Calculated properties

Cs2La2OSe3 in P3m1; SevenNet-l3i5 (machine-learned potential); volume of the conventional unit cell 256.7 Å³; number of atoms in the cell 8; volume per atom 32.09 Å³
sulvanite-type copper vanadium selenide; PBEsol; unit cell volume (Z = 1) 168.7 Å³
orthorhombic CaBaPI in Pmm2, #25; PET-OMAD-S (machine-learned potential); unit-cell volume (4 atoms) 177.7 Å³
orthorhombic Ga3LuO6 in Pna2_1, #33; r2SCAN; unit cell volume (40 atoms) 441.2 Å³